Simulation summary

Task: estimate the r2SCAN result for the (210) surface of Ti6PdIn (Pm-3).
Answer: E_vac − EF 3.96 eV

Task: estimate the r2SCAN result for the (111) surface of A15 Mo3Ga (Pm-3n).
Answer: E_vac − EF 4.11 eV

Task: estimate the r2SCAN result for the (110) surface of ScTiFe4 (F-43m) (ending in 2 Fe over ScTiFe2).
Answer: E_vac − EF 3.83 eV

Task: estimate the r2SCAN result for GdAg2In (111) (Fm-3m) (terminated by a half-occupied layer of In over Ag).
Answer: E_vac − EF 4.36 eV